CuRuBr6 (C2/m) / r²SCAN+rVV10 shifted to the HSE06 gap / calculated onset above band gap 0.03 eV / onset of direct absorption at 10 per μm 1.56 eV / direct absorption at 589 nm 28 per μm / efficiency of an ideal solar cell 0.5 μm thick by direct absorption 31.7 %
KCeMgBr6 (P-31c) / r²SCAN+U shifted to the HSE06 gap / onset of direct absorption at 1 per μm 6.15 eV / calculated onset above band gap 1.34 eV / onset of direct absorption at 10 per μm 7.12 eV / direct absorption at 589 nm 0.00 per μm / efficiency of an ideal solar cell 0.5 μm thick by direct absorption 0.0 %
Ru2O5 (C2/c) / DFT-r2SCAN / elongation of the equilibrium shape 1.03 / flatness of the equilibrium shape 1.027 / share of the equilibrium shape on its main form of face 22 % / mean surface energy of the equilibrium shape 1.13 J/m² / formation energy of a 5 nm particle -0.936 eV per atom / sphericity of the equilibrium shape 0.95
(011)-oriented LaCo5 surface (Imma), outermost layer a half layer of La, subsurface Co / DFT-r2SCAN / work function 3.16 eV
amorphous Sb34In11Te55 / r²SCAN+rVV10 (remark: a learned potential made the glass) / density 5.900 g/cm³ / Young's modulus 22.227 GPa / mean coordination 2.917 / mean bond length 2.898 Å / formation energy -0.072 eV/atom
Zr2Se3 (Cc) / DFT-r2SCAN / volume 23.4 Å³ per atom
Ba2CuOsO6 (I4/mmm) / r²SCAN+U / interband ε2 (3 eV) 6.1 / interband ε2 (5 eV) 1.3
CuCo2(PO4)2 (P-1), at 300 K / r²SCAN+U / median free path (heat carriers) 56 nm / median speed (heat carriers) 3.0 km/s / median lifetime (heat carriers) 14 ps
YNi6Si6 (P-4b2), (001) surface, ending in half a plane of Y over 2 Si / DFT-r2SCAN / tensile surface stress averaged over directions 2.8 N/m
Ba2MoF8 (C2/m) / r²SCAN+U / mean Bader basin volume (Ba) 24.5 Å³ / mean Bader basin volume (Mo) 10.7 Å³ / mean Bader basin volume (F) 16.7 Å³
La2YCoIn (P4/mmm) / DFT-r2SCAN / mean Bader basin volume (La) 26.3 Å³ / mean Bader basin volume (Y) 20.1 Å³ / mean Bader basin volume (Co) 21.6 Å³ / mean Bader basin volume (In) 49.4 Å³
La2Si (Pnma) / DFT-r2SCAN / states at the Fermi level per eV per atom of its element (La 5d) 0.57 / states at the Fermi level per eV per atom of its element (La 4f) 0.068 / states at the Fermi level per eV per atom of its element (Si 3p) 0.17
Cr(SO4)2 (C2/m) / r²SCAN+U+rVV10 / nearest neighbours (S–O) 1.42 Å / nearest neighbours (Cr–O) 1.91 Å
Ag2Bi2O2SSe (P4mm) / r²SCAN+D3(BJ) / lowest optical phonon at the zone centre (negative if imaginary) 33.16 cm⁻¹
HfAs (P4/nmm) / DFT-PBEsol / lattice constant a 3.703 Å / lattice constant c 5.560 Å / density 11.04 g/cm³ / mean distance to the nearest neighbour 2.684 Å
NaFe3Pd2O9 (R-3c) / r²SCAN+U / density 5.52 g/cm³ / energy above competing phases 55 meV/atom
La3CoO6 (Cmc2_1) / r²SCAN+U / energy above hull 9 meV/atom / density 6.00 g/cm³
CaBi2GaO6 (R3) / DFT-HSE06 / sizes of the largest moments within atomic spheres (O) 0.19 μB / sizes of the largest moments within atomic spheres (Bi) 0.12 μB
NaCeP4O12 (P21/c) / r²SCAN+U shifted to the HSE06 gap / onset of direct absorption at 1 per μm 6.85 eV / calculated onset above band gap 2.05 eV / onset of direct absorption at 10 per μm 10.02 eV / direct absorption at 589 nm 0.00 per μm / efficiency of an ideal solar cell 0.5 μm thick by direct absorption 0.0 %
CsCo(SO4)2 (P-1) / r²SCAN+U / elastic constant (C11) 74.3 GPa / elastic constant (C12) 10.0 GPa / elastic constant (C13) 18.6 GPa / elastic constant (C22) 71.3 GPa / elastic constant (C23) 19.9 GPa / elastic constant (C33) 37.9 GPa
GaN, Si interstitial migration, doubly positive / RPA+ on r²SCAN's orbitals (remark: In r2SCAN a form with the displaced host atom further from the guest, or the host further rearranged, lies up to 0.3 eV below the lowest compact form; this method missed its lab check) / migration barrier (within the (0 0 1) plane) 1.11 eV
CuSc2SbTe2 (P2/m) / r²SCAN+rVV10 / net moment 0.00 μB per atom
AgScCr2O7 (C2) / r²SCAN+U / plasma frequency 0.21 eV / rms Fermi velocity 0.92 ×10⁵ m/s / lowest plasma frequency 0.15 eV / highest plasma frequency 0.29 eV / resistivity times mean free path along best axis 645 ×10⁻¹⁶ Ω m² / spin polarisation of current 100 %
(0001)-oriented Ag6SiF12 surface (R-3), outermost layer 3 F, subsurface 3 F and 3 Ag / DFT-r2SCAN / work function 6.41 eV